Calculated properties

Ba₂HfSe₃S (No. 71) | r²SCAN+rVV10 | Vzz(Ba): -3.19 ×10²¹ V/m² | EFG asymmetry parameter η at the Ba site: 0.02 | Ba quadrupolar coupling constant CQ (absolute value): 18.2 MHz | highest ν_NQR(Ba): 9.10 MHz | Vzz(Hf): -7.91 ×10²¹ V/m² | EFG asymmetry parameter η at the Hf site: 0.47
MnCu₅As (No. 123) | PBEsol | theoretical density: 8.006 g/cm³ | average distance from each atom to its closest neighbor: 2.509 Å | lattice parameter a: 3.631 Å | c-axis lattice parameter: 7.043 Å | ⟨dNN⟩ (As site, 8-fold coordination): 2.485 Å